Computed values

| Formula | Symmetry | Theory | Result | experiment |
|---|---|---|---|---|
| SnSc2YN | P4/mmm | r2SCAN | energy above hull (E_hull) 99 meV/atom; cohesive energy 5.28 eV/atom; total density of states (TDOS) at EF 0.68 per eV per atom; bare Sommerfeld coefficient 8.05 mJ/(mol K²); crystallographic density Dx 5.41 g/cm3; formation energy E_f calculated with spin–orbit coupling (SOC) -1.233 eV/atom | - |
| Al2AuAgLa | I-4m2 | r2SCAN | energy above hull (E_hull) 69 meV/atom; cohesive energy 4.05 eV/atom; total density of states (TDOS) at EF 0.53 per eV per atom; bare Sommerfeld coefficient 6.25 mJ/(mol K²); crystallographic density Dx 7.78 g/cm3; formation energy E_f calculated with spin–orbit coupling (SOC) -0.585 eV/atom | - |
| Mn | P63/mmc | r2SCAN | energy above hull (E_hull) 135 meV/atom; cohesive energy 3.09 eV/atom; total density of states (TDOS) at EF 0.78 per eV per atom; bare Sommerfeld coefficient 1.84 mJ/(mol K²); crystallographic density Dx 6.77 g/cm3 | Mn (I-43m): cohesive energy 279 kJ/mol; Mn (cubic): density 7.3 g/cm³; Mn (phase not stated): Sommerfeld coefficient 13.8 mJ/(mol K²) (2 to 4 K) |
| InScY2 | Imm2 | r2SCAN | energy above hull (E_hull) 60 meV/atom; cohesive energy 3.98 eV/atom; total density of states (TDOS) at EF 0.94 per eV per atom; bare Sommerfeld coefficient 8.88 mJ/(mol K²); crystallographic density Dx 5.03 g/cm3 | - |
| Co5Mo | P-62m | r2SCAN | energy above hull (E_hull) 174 meV/atom; cohesive energy 4.70 eV/atom; total density of states (TDOS) at EF 0.95 per eV per atom; bare Sommerfeld coefficient 13.38 mJ/(mol K²); crystallographic density Dx 9.55 g/cm3 | - |
| PuCa4Te5 | I4/mmm | r2SCAN+rVV10 | energy above hull (E_hull) 12 meV/atom; cohesive energy 4.33 eV/atom; total density of states (TDOS) at EF 0.17 per eV per atom; bare Sommerfeld coefficient 4.0 mJ/(mol K²); crystallographic density Dx 5.42 g/cm3; formation energy E_f calculated with spin–orbit coupling (SOC) -1.785 eV/atom | - |
| Cu2MgSr6 | Immm | r2SCAN | energy above hull (E_hull) 59 meV/atom; cohesive energy 2.25 eV/atom; total density of states (TDOS) at EF 0.91 per eV per atom; bare Sommerfeld coefficient 19.35 mJ/(mol K²); crystallographic density Dx 3.26 g/cm3 | - |
| HoAsSe | Pnma | r2SCAN | energy above hull (E_hull) 0.0 meV/atom; total density of states (TDOS) at EF 0.008 per eV per atom; bare Sommerfeld coefficient 0.054 mJ/(mol K²); crystallographic density Dx 8.03 g/cm3 | - |
| RbIrP2O8 | R-3 | r2SCAN | energy above hull (E_hull) 13 meV/atom; cohesive energy 5.00 eV/atom; total density of states (TDOS) at EF 0.20 per eV per atom; bare Sommerfeld coefficient 5.8 mJ/(mol K²); crystallographic density Dx 4.48 g/cm3; formation energy E_f calculated with spin–orbit coupling (SOC) -1.903 eV/atom | - |
| Zn4Ru2La3 | C2/m | r2SCAN | energy above hull (E_hull) 67 meV/atom; cohesive energy 3.68 eV/atom; total density of states (TDOS) at EF 0.55 per eV per atom; bare Sommerfeld coefficient 11.61 mJ/(mol K²); crystallographic density Dx 7.35 g/cm3 | - |
| In3Mg4 | P63/m | r2SCAN | energy above hull (E_hull) 44 meV/atom; cohesive energy 2.09 eV/atom; total density of states (TDOS) at EF 0.42 per eV per atom; bare Sommerfeld coefficient 7.00 mJ/(mol K²); crystallographic density Dx 4.56 g/cm3 | - |
| HfTaGa | Ima2 | r2SCAN | energy above hull (E_hull) 49 meV/atom; cohesive energy 6.12 eV/atom; total density of states (TDOS) at EF 0.35 per eV per atom; bare Sommerfeld coefficient 2.46 mJ/(mol K²); crystallographic density Dx 13.21 g/cm3; formation energy E_f calculated with spin–orbit coupling (SOC) -0.405 eV/atom | - |
| ZrInBa2Te5 | Cmc21 | r2SCAN+rVV10 | energy above hull (E_hull) 62 meV/atom; cohesive energy 4.17 eV/atom; total density of states (TDOS) at EF 0.21 per eV per atom; bare Sommerfeld coefficient 4.59 mJ/(mol K²); crystallographic density Dx 5.87 g/cm3; formation energy E_f calculated with spin–orbit coupling (SOC) -1.322 eV/atom | - |
| Y2SiSe | C2/c | r2SCAN | energy above hull (E_hull) 19 meV/atom; cohesive energy 5.38 eV/atom; total density of states (TDOS) at EF 0.14 per eV per atom; bare Sommerfeld coefficient 1.28 mJ/(mol K²); crystallographic density Dx 4.77 g/cm3 | - |
| InNiNb | I4mm | r2SCAN | energy above hull (E_hull) 116 meV/atom; cohesive energy 4.61 eV/atom; total density of states (TDOS) at EF 0.80 per eV per atom; bare Sommerfeld coefficient 5.64 mJ/(mol K²); crystallographic density Dx 9.08 g/cm3 | - |
| Sn2CoZr2 | C2/m | r2SCAN | energy above hull (E_hull) 75 meV/atom; cohesive energy 4.97 eV/atom; total density of states (TDOS) at EF 0.39 per eV per atom; bare Sommerfeld coefficient 4.55 mJ/(mol K²); crystallographic density Dx 7.89 g/cm3; formation energy E_f calculated with spin–orbit coupling (SOC) -0.443 eV/atom | - |